Ti2VSe4 in Cm by DFT-r2SCAN -> mean net atomic charge of Ti from Bader analysis 1.55 e, mean net atomic charge of V from Bader analysis 1.26 e, mean net atomic charge of Se from Bader analysis -1.09 e
TaAg3S4 in P-43m by r²SCAN+rVV10 with HSE06 band edges -> p-type Fermi-level pinning energy relative to the valence band maximum 0.08 eV, depth of the n-type pinning level below E_C 1.11 eV
Na4BeGaGe4O13H in P1 by derived from HSE06, and from the study of self-trapping (r²SCAN, with the carrier's self-interaction removed), with any spin-orbit correction -> calculated bandgap with any SOC correction, minus the depth of the hole polaron level 1.98 eV
A15 AuV3, -0.5% uniaxial strain along [001] by CHGNet 0.3.0 (machine-learned potential) -> ΔE vs. the undeformed cell 0.117 meV per atom, uniaxial stress (tension positive) -0.554 GPa
ZnNiCoFe in F-43m by DFT-r2SCAN -> Zn 3d orbital occupancy per atom 10, E_F-referenced center of mass of the occupied Zn 3d partial DOS -7.38 eV
w-boron nitride by DD-RSH-CAM -> calculated band-gap energy 7.4 eV; vs measured: BN (phase not stated): band gap 6.4 eV (300 K, indirect)
cubic TaIr3 (100)/hexagonal LaGa2 (10-12) interface by r²SCAN+rVV10 -> interfacial work of separation 4.13 J/m², shortest interatomic distance across the interface 2.43 Å, contact potential difference V_CPD 0.907 eV
UO3 (uranium trioxide) in Pm-3m by G0W0 from r²SCAN (with r²SCAN's spin-orbit coupling added) -> calculated E_g,dir − E_g (G0W0+SOC) 0.53 eV